Q: What does r2SCAN meta-GGA give for NaBiPI (R3m)?
A: The unit cell volume (hexagonal axes) is 356.2 Å³, the number of formula units Z is 3 and the volume per atom is 29.68 Å³.